According to HSE06+SOC, holes in cubic MgZn3Se4 (P-43m, cubic) has a (S²σ/τ)_max at T = 600 K subject to abs(S) ≥ 100 μV/K of 25 ×10¹⁰ W/(m K² s).
At the RPBE level, dimorphite (tetraarsenic trisulfide) (remark: it relaxed far from the starting structure; from a calculation that gave no moduli) shows a stiffness matrix element C11 of 0.8 GPa, a stiffness matrix element C12 of 0.4 GPa, a stiffness matrix element C13 of 0.5 GPa, a stiffness matrix element C33 of 0.7 GPa, a stiffness matrix element C44 of 0.3 GPa and a stiffness matrix element C66 of 0.2 GPa.
At the r2SCAN+U level, trigonal La3CoAl2O9 (P-3m1, trigonal) shows a K/μ of 1.52, a compressional wave velocity of 7.65 km s⁻¹, a transverse sound velocity of 4.53 km s⁻¹, a v_m of 5.02 km s⁻¹, a Debye temperature T_D of 675 K and a minimum lattice thermal conductivity of 1.9 W/m·K.
According to r2SCAN+rVV10, the zircon-structured HfSiO4(100)/Pt3Sn(111) interface (remark: this method failed a lab check: a work of adhesion's change between two substrates) has a W_sep of 0.78 J/m2, an effective work of adhesion min(W_sep, 2γ_metal) of 0.78 J/m2 and a contact angle θ of 123 °.
According to r2SCAN, tetragonal Co2PdPt9 (P4/mmm, tetragonal) has an absolute local spin moment on Co including SOC of 2.29 μB, an absolute local spin moment on Pt including SOC of 0.21 μB and a net spin magnetic moment including spin–orbit interaction of 6.35 μB per formula unit.
According to PBEsol, rhombohedral PbRhCl6 (R-3m, rhombohedral) (in the unit cell of BaRhCl6) has a lowest zone-center optical phonon frequency (negative if imaginary) of -47.43 cm-1.
According to r2SCAN, tetragonal Pd2AuZn9 (P4/mmm, tetragonal) has a spectral reflectance R(λ) at 450 nm of 65 %, a spectral reflectance R(λ) at 550 nm of 69 %, a spectral reflectance R(λ) at 633 nm of 72 % and a spectral reflectance R(λ) at 650 nm of 73 %.
According to r2SCAN+U, triclinic V4O5(PO4)2 (P1, triclinic) has a thermal-conductivity-weighted median phonon mean free path Λ_50 at room temperature (Boltzmann transport, r2SCAN with Hubbard U) of 31.3 nm and a Γ_4ph/Γ_total of heat-carrying phonons at room temperature (r2SCAN+U, BTE) of 5.5 %.
According to r2SCAN, orthorhombic Mg3PdAg (Cmcm, orthorhombic) has a formation energy of -0.38 eV/atom.
At the r2SCAN level, Ta0.51Al0.36La0.13O2.01 glass (remark: a learned potential made the glass) shows a zero-frequency dielectric constant of 16.6.
According to r2SCAN, Ni2CuZn (P4/mmm) has an absolute value of the nuclear quadrupole coupling constant of copper of 11.1 MHz, a highest Cu NQR frequency of 5.55 MHz, a V_zz at the Zn nucleus of -0.90 ×10²¹ V/m², a zinc electric field gradient (EFG) asymmetry parameter of 0.00, an absolute value of the nuclear quadrupole coupling constant of zinc of 2.66 MHz and a highest Zn NQR frequency of 0.797 MHz.
According to r2SCAN+U, CsRb2MnO4 (I-42m) has an effective mass of electrons in the (001) plane of 13 m0 and an electron effective mass along c of 16 m0.